Calculated properties

G-phase Ti6Co16Si7
functional: DFT-PBE
cell volume V (Z = 4): 1366 Å³

Sn3C2Ge (space group P3m1)
functional: DFT-PBEsol
cell volume V: 232.2 Å³
number of atoms in the cell: 12

V2InC (space group P63/mmc)
functional: DFT-r2SCAN
cell volume V (8 atoms): 105.9 Å³

Ca3SeTe2 (space group P-3m1)
functional: DFT-HSE06
cell volume V (Z = 1): 181.7 Å³